First-principles data

DFT-r2SCAN run on Hf2 Si4 Ta3 in P4_12_12 finished: magnetic moment = 0.00 μB per formula unit
DFT-r2SCAN run on O1-NiO2 in P-3m1 finished: magnetic moment = 0.00 μB per formula unit
DFT-r2SCAN run on Ga1 Mg1 N5 Sc2 Zr1 in P3m1 finished: magnetic moment = 0.00 μB per formula unit
r2SCAN+rVV10 run on O4 Sr1 Tl2 in Pnma finished: magnetic moment = 0.00 μB per formula unit
DFT-HSE06 run on Cu2 O4 Sn1 Zn1 in C2/m finished: magnetic moment = 0.00 μB per formula unit
DFT (LDA) run on Be1 C2 V2 in P6_3/mmc finished: magnetic moment = 0.00 μB per formula unit
r2SCAN+rVV10 run on BaNiC2 in P4/mmm finished: magnetic moment = 0.00 μB per formula unit
r2SCAN+rVV10 run on Rb3NaSc2Cl9 in P-3m1 finished: magnetic moment = 1.00 μB per formula unit